Calculated properties

1. Cs3Ag2Br [P4/mmm]: GGA-PBEsol unit cell volume (6 atoms) 238.3 Å³, volume per atom 39.71 Å³